First-principles data

Formula  Symmetry  Method  Result
FePdPtAg  P4mm  r²SCAN  magnetization 0.77 T; degree of spin polarisation at the Fermi energy -50 %
orthorhombic CeFeO3  -  r2SCAN+U  magnetization 0.19 T